r2SCAN+U gives monoclinic BaFeS2O8 (C2/m, No. 12) a ρ of 3.74 g/cm3 and an energy relative to the most stable decomposition products of 21 meV atom⁻¹. r2SCAN meta-GGA predicts that CaSnF6 (R-3) has a ρ of 3.32 g/cm3, an energy relative to the most stable decomposition products of -90 meV atom⁻¹ and a cohesive energy of the solid of 4.65 eV/atom. r2SCAN meta-GGA gives orthorhombic AuNa2Sb (Cmcm, No. 63) a ρ of 5.89 g/cm3, an energy relative to the most stable decomposition products of -51 meV atom⁻¹ and a cohesive energy of the solid of 2.58 eV/atom. DFT (PBEsol) predicts that trigonal Co2VTi (P3m1, No. 156) has a ρ of 7.42 g/cm3 and a total density of states (TDOS) at EF of 1.21 per eV per atom. DFT (PBE) predicts that NaCrF3 (P-1) has a ρ of 3.21 g/cm3, an energy relative to the most stable decomposition products of 130 meV atom⁻¹ and a cohesive energy of the solid of 4.17 eV/atom. DFT (PBE) predicts that CeMg4N4 (I4/m) has a ρ of 4.17 g/cm3 and a cohesive energy of the solid of 4.29 eV/atom. r2SCAN+rVV10 predicts that orthorhombic CaCs2Br4 (Pbam, No. 55) has a ρ of 3.73 g/cm3, an energy relative to the most stable decomposition products of 38 meV atom⁻¹ and a cohesive energy of the solid of 3.55 eV/atom. r2SCAN meta-GGA gives rhombohedral CrBS3 (R-3c, No. 167) a ρ of 3.26 g/cm3, an energy relative to the most stable decomposition products of 104 meV atom⁻¹ and a cohesive energy of the solid of 4.37 eV/atom. r2SCAN+rVV10 gives tetragonal TiBaLi2S4 (I-42m, No. 121) a ρ of 2.99 g/cm3, an energy relative to the most stable decomposition products of 30 meV atom⁻¹ and a cohesive energy of the solid of 4.61 eV/atom. r2SCAN meta-GGA predicts that orthorhombic CdBa2As2 (Cmc21, No. 36) has a ρ of 5.42 g/cm3, an energy relative to the most stable decomposition products of -70 meV atom⁻¹ and a cohesive energy of the solid of 3.34 eV/atom. r2SCAN+D4 gives trigonal ZrNCl (P-3m1, No. 164) a ρ of 3.91 g/cm3 and an energy relative to the most stable decomposition products of 293 meV atom⁻¹. DFT (PBEsol) gives hexagonal PbCuAc (P63/mmc, No. 194) a ρ of 10.17 g/cm3 and a total density of states (TDOS) at EF of 0.18 per eV per atom. r2SCAN meta-GGA predicts that C11b MoSi2 has a ρ of 6.30 g/cm3, a cohesive energy of the solid of 5.46 eV/atom and a total density of states (TDOS) at EF of 0.07 per eV per atom. As measured, it has a density of 6.24 g/cm³ (tetragonal, theoretical density). DFT (PBE) gives tetragonal Ir2MgLaSi (P4/nmm, No. 129) a ρ of 10.00 g/cm3, an energy relative to the most stable decomposition products of -52 meV atom⁻¹, a cohesive energy of the solid of 5.85 eV/atom and a total density of states (TDOS) at EF of 0.39 per eV per atom. r2SCAN meta-GGA gives trigonal EuGeSi (P-3m1, No. 164) a ρ of 6.26 g/cm3, an energy relative to the most stable decomposition products of 21 meV atom⁻¹, a cohesive energy of the solid of 4.15 eV/atom and a total density of states (TDOS) at EF of 0.24 per eV per atom. r2SCAN+U gives orthorhombic MnK2O3 (I212121, No. 24) a ρ of 3.37 g/cm3. Measurements on MnK2O3 (phase not stated) find a density of 3.071 g/cm³ (298 K). r2SCAN+rVV10 gives trigonal AlGa (P3m1, No. 156) a ρ of 4.84 g/cm3, an energy relative to the most stable decomposition products of 89 meV atom⁻¹, a cohesive energy of the solid of 3.30 eV/atom and a total density of states (TDOS) at EF of 0.38 per eV per atom. r2SCAN meta-GGA predicts that tetragonal IrKRb2O6 (I4/m, No. 87) has a ρ of 4.79 g/cm3 and a cohesive energy of the solid of 3.76 eV/atom. r2SCAN meta-GGA predicts that tetragonal SnGaCuS4 (I-4, No. 82) has a ρ of 4.13 g/cm3 and an energy relative to the most stable decomposition products of 33 meV atom⁻¹. r2SCAN+rVV10 predicts that rhombohedral BeZnP2Se6 (R3, No. 146) has a ρ of 4.64 g/cm3 and a cohesive energy of the solid of 3.23 eV/atom. r2SCAN+rVV10 predicts that cubic TaLi3S4 (P-43m, No. 215) has a ρ of 2.54 g/cm3, an energy relative to the most stable decomposition products of 101 meV atom⁻¹ and a cohesive energy of the solid of 4.48 eV/atom. r2SCAN meta-GGA gives hexagonal Sn4Cu8Ca3 (P63mc, No. 186) a ρ of 6.67 g/cm3, an energy relative to the most stable decomposition products of 5 meV atom⁻¹, a cohesive energy of the solid of 3.67 eV/atom and a total density of states (TDOS) at EF of 0.37 per eV per atom. r2SCAN+U predicts that rutile CoF2 has a ρ of 4.59 g/cm3 and an energy relative to the most stable decomposition products of -336 meV atom⁻¹. As measured, it has a density of 4.46 g/cm³ (298 K). DFT (PBEsol) predicts that rhombohedral MnPtC2N2 (R-3m, No. 166) has a ρ of 7.32 g/cm3 and a total density of states (TDOS) at EF of 0.22 per eV per atom.